lithium lanthanum vanadium oxide (LiLa2VO6) (P-1), absolute temperature 300 K | DFT-r2SCAN | upper cut-off frequency enclosing 50% of the integrated spectral thermal conductivity κ(ω): 60 cm^-1 | upper cut-off frequency enclosing 90% of the integrated spectral thermal conductivity κ(ω): 324 cm^-1
LaYFe2Ge2Si4 (Amm2) | SevenNet-l3i5 (machine-learned potential) | frequency of the lowest Γ-point optical mode (negative values denote imaginary frequencies): 69.27 cm^-1
YPdAgGe2 (I-4m2) | MACE-MPA-0 (machine-learned potential) | formation energy per atom: -0.58 eV per atom
Tl2GeSeTe (P21/m) | DFT-PBEsol | average electron effective mass: 0.20 mₑ